formula, system, functional, variation of the total magnetic moment [μB]
rhombohedral GeSb2Te4, "neutral Te-site vacancy, Te-rich growth conditions, 6c site at fractional coordinates (0, 0, 0.13)", r2SCAN+rVV10, 0.0